Calculations on amorphous SiO2/largely crystalline HfO2 with an oxide layer of 50% Mg and 50% W, at 3.6×10¹⁴ cations/cm² with r²SCAN with HSE06's opening (remark: a learned potential made the glass; this method failed its lab check) yield a calculated electronic band gap of the slab model of 4.158 eV.